Li2EuPb [#225] | r2SCAN+rVV10 (remark: the magnetic order is undecided) | maximum atomic magnetic moment μ_max: 6.91 μ_B | spontaneous magnetization: 0.00 T | absolute value of the spin polarization at E_F: 0.0 % | energy advantage of parallel spin alignment over the best alternative arrangement: -3 meV per magnetic atom
Nb2Bi [#139] | r2SCAN | cell volume per atom: 22.4 A^3/atom